According to r2SCAN, TlYbS2 [R-3m] (at 300 K) has a phonon frequency at which cumulative κ_lat reaches 50% of the total of 60 cm^-1 and a phonon frequency at which cumulative κ_lat reaches 90% of the total of 120 cm^-1.

At the r2SCAN level, SrB2S4 [P21/c, #14] (calculated at 600 K) shows a phonon frequency at which cumulative κ_lat reaches 50% of the total of 50 cm^-1 and a phonon frequency at which cumulative κ_lat reaches 90% of the total of 318 cm^-1.

According to r2SCAN+rVV10, Rb2MoO2S2 [C2/c, #15] (calculated at 300 K) has a phonon frequency at which cumulative κ_lat reaches 50% of the total of 33 cm^-1.

According to r2SCAN, Ag2GaAlO4 [P-3m1] (at 600 K) has a phonon frequency at which cumulative κ_lat reaches 50% of the total of 112 cm^-1 and a phonon frequency at which cumulative κ_lat reaches 90% of the total of 345 cm^-1.

At the r2SCAN level, CeMnAsO [P4/nmm, #129] (calculated at 300 K) shows a phonon frequency at which cumulative κ_lat reaches 50% of the total of 60 cm^-1 and a phonon frequency at which cumulative κ_lat reaches 90% of the total of 223 cm^-1.

At the r2SCAN+rVV10 level, BaMn2Sb2 [I4/mmm, #139] (calculated at 300 K) shows a phonon frequency at which cumulative κ_lat reaches 50% of the total of 45 cm^-1 and a phonon frequency at which cumulative κ_lat reaches 90% of the total of 99 cm^-1.

At the r2SCAN level, Cs2Sb3O(PO4)3 [P-1, #2] (calculated at 300 K) shows a phonon frequency at which cumulative κ_lat reaches 50% of the total of 26 cm^-1 and a phonon frequency at which cumulative κ_lat reaches 90% of the total of 228 cm^-1.